r2SCAN gives TcNbP (space group Pnma) a 4d orbital population per Nb atom (occupied states) of 4.3, a centroid of the occupied Nb 4d PDOS (EF = 0) of -2.97 eV, a 4d orbital population per Tc atom (occupied states) of 6.2, a centroid of the occupied Tc 4d PDOS (EF = 0) of -2.77 eV, a 3p orbital population per P atom (occupied states) of 3.5 and a centroid of the occupied P 3p PDOS (EF = 0) of -5.41 eV.
r2SCAN gives PtNbZr2 (space group P4/mmm) a 4d orbital population per Zr atom (occupied states) of 3.0, a centroid of the occupied Zr 4d PDOS (EF = 0) of -1.95 eV, a 4d orbital population per Nb atom (occupied states) of 4.5, a centroid of the occupied Nb 4d PDOS (EF = 0) of -1.28 eV, a 5d orbital population per Pt atom (occupied states) of 8.8 and a centroid of the occupied Pt 5d PDOS (EF = 0) of -3.96 eV.
r2SCAN predicts that Ga3Au4AgY2 (space group P-4m2) has a 4s orbital population per Ga atom (occupied states) of 1.3, a centroid of the occupied Ga 4s PDOS (EF = 0) of -6.85 eV, a 4p orbital population per Ga atom (occupied states) of 2.6 and a centroid of the occupied Ga 4p PDOS (EF = 0) of -3.32 eV.
r2SCAN+rVV10 predicts that Rb4La3NpSe8 (space group R-3m) has a 5f orbital population per Np atom (occupied states) of 4.2, a barycentre of the filled part of the Np 5f band referenced to the valence band edge Ev of -0.37 eV, a 4p orbital population per Se atom (occupied states) of 4.8 and a barycentre of the filled part of the Se 4p band referenced to the valence band edge Ev of -2.29 eV.